First-principles data

Task: estimate the r2SCAN result for Pd2Cu5Ag2 (C2/m, #12).
Answer: Im ε_inter at ħω = 0.5 eV 81, Im ε_inter at ħω = 0.75 eV 38, Im ε_inter at ħω = 1 eV 16, Im ε_inter at ħω = 1.25 eV 12, Im ε_inter at ħω = 1.5 eV 13 and Im ε_inter at ħω = 2 eV 12

Task: estimate the r2SCAN result for CaAg2Ga (Pnma, #62).
Answer: Im ε_inter at ħω = 0.5 eV 61, Im ε_inter at ħω = 0.75 eV 43, Im ε_inter at ħω = 1 eV 48, Im ε_inter at ħω = 1.25 eV 38, Im ε_inter at ħω = 1.5 eV 28 and Im ε_inter at ħω = 2 eV 20

Task: estimate the r2SCAN result for Gd6C3Cl5 (C2/m, #12).
Answer: Im ε_inter at ħω = 0.5 eV 4.7, Im ε_inter at ħω = 0.75 eV 11, Im ε_inter at ħω = 1 eV 3.6, Im ε_inter at ħω = 1.25 eV 2.1, Im ε_inter at ħω = 1.5 eV 3.2 and Im ε_inter at ħω = 2 eV 4.0

Task: estimate the r2SCAN result for WNiP2 (P63/mmc).
Answer: Im ε_inter at ħω = 3 eV 17 and Im ε_inter at ħω = 5 eV 12

Q: What does r2SCAN give for ScNiAlN (P4/nmm)?
A: The Im ε_inter at ħω = 0.5 eV is 35, the Im ε_inter at ħω = 0.75 eV is 22, the Im ε_inter at ħω = 1 eV is 16, the Im ε_inter at ħω = 1.25 eV is 12, the Im ε_inter at ħω = 1.5 eV is 9.2 and the Im ε_inter at ħω = 2 eV is 11.

Q: What does r2SCAN give for LaMg2Ge2 (P4/mmm, #123)?
A: The Im ε_inter at ħω = 0.5 eV is 32, the Im ε_inter at ħω = 0.75 eV is 23, the Im ε_inter at ħω = 1 eV is 16, the Im ε_inter at ħω = 1.25 eV is 16, the Im ε_inter at ħω = 1.5 eV is 17 and the Im ε_inter at ħω = 2 eV is 24.

Q: What does r2SCAN give for C14 ErMg2?
A: The Im ε_inter at ħω = 0.5 eV is 121, the Im ε_inter at ħω = 0.75 eV is 60, the Im ε_inter at ħω = 1 eV is 34, the Im ε_inter at ħω = 1.25 eV is 17, the Im ε_inter at ħω = 1.5 eV is 9.7 and the Im ε_inter at ħω = 2 eV is 9.0.

Task: estimate the r2SCAN result for Y3Rh8In (R3m, #160).
Answer: Im ε_inter at ħω = 3 eV 13 and Im ε_inter at ħω = 5 eV 7.7